{"compound": "NbScN2", "space_group": "R-3m, rhombohedral", "method": "DFT-PBEsol", "unit cell volume (hexagonal axes, 12 atoms) [Å³]": 127.9}
{"compound": "Ca3WO6", "space_group": "P21/c", "method": "DFT-HSE06", "volume of the unit cell [Å³]": 257.2, "number of formula units Z": 2, "volume per atom [Å³]": 12.86}